First-principles data

When trigonal CdHgS$_{2}$ (#156) is calculated with GGA-PBE, the cell volume is 105.9 Å³ and the number of formula units Z is 1. When rhombohedral CrAl$_{3}$O$_{6}$ (#148) is calculated with r²SCAN+U, the unit cell volume (hexagonal axes, 60 atoms) is 528.0 Å³. We ran PET-MAD-S 1.6 (machine-learned potential) on monoclinic MoRu$_{2}$ (#15) and found that its unit cell volume is 170.6 Å³, its number of atoms in the cell is 12 and its volume per atom is 14.22 Å³. We ran r2SCAN meta-GGA on CrVON (Pmm2) and found that its cell volume (4 atoms) is 37.12 Å³. We ran r2SCAN meta-GGA on rhombohedral Zn$_{4}$HgSe$_{2}$Te$_{3}$ (#160) and found that its cell volume V (hexagonal axes) is 823.0 Å³ and its number of formula units Z is 3. We ran PET-OMAD-S (machine-learned potential) on orthorhombic ZnBeSe$_{2}$ (#31) and found that its cell volume is 155.7 Å³ and its number of formula units Z is 2. When cubic AlCuAg (#216) is calculated with EAM (force field), the unit cell volume is 209.6 Å³ and the number of atoms in the cell is 12. When tetragonal Cu$_{2}$BaSe$_{2}$ (#139) is calculated with r2SCAN meta-GGA, the cell volume V is 215.0 Å³, the number of atoms in the cell is 10 and the volume per atom is 21.50 Å³. We ran HSE06+D3(BJ) on bismuthinite (bismuth sulphide) and found that its conventional cell volume (Z = 4) is 472.3 Å³ and its volume per atom is 23.61 Å³. We ran rev-vdW-DF2 on PdPtSe2O6 (P-1) and found that its unit cell volume is 151.6 Å³ and its number of formula units Z is 1. We ran HSE06 hybrid DFT on Sr2AuSn (Amm2) and found that its conventional cell volume is 267.2 Å³ and its number of formula units Z is 2. When trigonal AlCuAg$_{2}$ (#156) is calculated with EAM (force field), the cell volume V is 63.26 Å³ and the number of formula units Z is 1. When tetragonal In$_{7}$Co$_{2}$Dy (#139) is calculated with GGA-PBE, the unit-cell volume (Z = 2) is 438.8 Å³. When hexagonal TiAl$_{3}$ (titanium trialuminide) (#194) is calculated with HSE06 hybrid DFT, the volume of the conventional unit cell (Z = 2) is 124.9 Å³. We ran HSE06 hybrid DFT on orthorhombic CaCu$_{2}$SiTe$_{4}$ (#42) and found that its unit-cell volume (Z = 4) is 953.9 Å³ and its volume per atom is 29.81 Å³. We ran HSE06+D3 on PbCl2-type thorium disulphide and found that its unit cell volume is 257.3 Å³, its number of formula units Z is 4 and its volume per atom is 21.44 Å³. We ran GGA-PBEsol on Pb5SnS3Te3 (P3m1) and found that its unit cell volume is 347.7 Å³ and its number of formula units Z is 1. We ran GGA-PBE on Ruddlesden-Popper HfSr$_{2}$O$_{4}$ and found that its cell volume is 218.1 Å³ and its number of formula units Z is 2. When trigonal ZrHf$_{2}$C$_{3}$ (#164) is calculated with SevenNet-l3i5 (machine-learned potential), the unit-cell volume (Z = 1) is 76.74 Å³. We ran r2SCAN meta-GGA on cubic perovskite NbSrO$_{3}$ (#221) and found that its unit cell volume is 65.85 Å³ and its number of atoms in the cell is 5. When Sm5Tl3 (I4/mcm) is calculated with r2SCAN meta-GGA, the conventional cell volume is 956.5 Å³ and the number of formula units Z is 4. We ran r2SCAN meta-GGA on Zr2PdC (Cmcm) and found that its unit-cell volume is 256.6 Å³, its number of formula units Z is 4 and its volume per atom is 16.04 Å³. We ran r2SCAN meta-GGA on NaBiF₆ (R3̄) and found that its unit cell volume (hexagonal axes) is 375.8 Å³ and its number of atoms in the cell is 24. When orthorhombic Ga$_{4}$InP$_{3}$Sb$_{2}$ (#44) is calculated with MACE-MPA-0 (machine-learned potential), the volume of the conventional unit cell is 505.0 Å³ and the number of formula units Z is 2.